Computed values

Task: estimate the r2SCAN with HSE06 band edges result for a Zn antisite on the Al site in cubic spinel ZnAl₂S₄ (remark: further charges may be stable).
Answer: number of unpaired electrons in the 0 charge state 1 and number of unpaired electrons in the -1 charge state 0.00